RbTl3Pu2Se6 (space group No. 12) by r²SCAN+rVV10 => total magnetic moment per atom 0.00 Bohr magnetons per atom
Ba2PdInO6 (space group No. 225) by r2SCAN => total magnetic moment per atom 0.10 Bohr magnetons per atom
MnNi4Pt (space group No. 65) by r2SCAN => total magnetic moment per atom 1.16 Bohr magnetons per atom
Cs2PaI5Cl (space group No. 107) by r²SCAN+rVV10 => total magnetic moment per atom 0.00 Bohr magnetons per atom
Rh3Ge (space group No. 140) by r2SCAN => total magnetic moment per atom 0.00 Bohr magnetons per atom
Cu3Ge (space group No. 225) by r2SCAN => total magnetic moment per atom 0.00 Bohr magnetons per atom
TiFeNiAl (space group No. 216) by PBEsol => total magnetic moment per atom 0.05 Bohr magnetons per atom
Ag3AmF7 (space group No. 8) by r2SCAN => total magnetic moment per atom 0.45 Bohr magnetons per atom